We ran DFT-r2SCAN on Nb₃Ga₂C (P4₁32) and found that its plasma frequency is 2.02 eV, its rms Fermi velocity is 3.04 ×10⁵ m/s and its resistivity times mean free path is 38.6 ×10⁻¹⁶ Ω m². We ran DFT-r2SCAN on Ga5BP6 (Pmm2) and found that its lowest optical phonon at the zone centre (negative if imaginary) is 83.14 cm⁻¹, its mean lattice thermal conductivity at 300 K is 35.38 W/(m K) and its mean lattice thermal conductivity at 300 K with a single isotope of each element is 36.89 W/(m K).